First-principles data

We ran r²SCAN+rVV10 on cubic ZnS (110)/tetragonal ZnSiAs2 (110) and found that its work of separation is 1.44 J m-2, its minimum distance across the interface is 2.24 Å and its interface dipole is -0.16 eV.
When the C-B pair (C_{N}–B_{N}) in hexagonal BN is calculated with PBE0, the (1+/0) donor level above the valence band is 2.30 eV, the acceptor ionization energy (0/1-) is 3.41 eV and the (1-/2-) double acceptor level above the valence band is 5.03 eV.